Lu6Ge4O17 in P2/c by r²SCAN => conventional cell volume (54 atoms) 732.2 Å³
GdCd2 in Fd-3m by PBEsol => unit cell volume (24 atoms) 563.3 Å³
Ca5IrHg2 in Fmmm by r²SCAN => volume of the unit cell (64 atoms) 1839 Å³
caesium astatide in Pm-3m by r2SCAN+D3(BJ)-ATM => volume of the unit cell 102.4 Å³, number of atoms in the cell 2, volume per atom 51.22 Å³
BaBi in C2/m by r2SCAN+rVV10 => unit cell volume 332.6 Å³, number of formula units Z 4, volume per atom 41.57 Å³
FeMnF6 in C2 by r2SCAN+U => volume of the conventional unit cell (64 atoms) 806.4 Å³, volume per atom 12.60 Å³
NaSn2P3O12 in R-3 by r²SCAN => cell volume V (hexagonal axes, 108 atoms) 1430 Å³
SrCs2F4 in I4/mmm by r2SCAN+rVV10+SOC => cell volume V (Z = 2) 327.1 Å³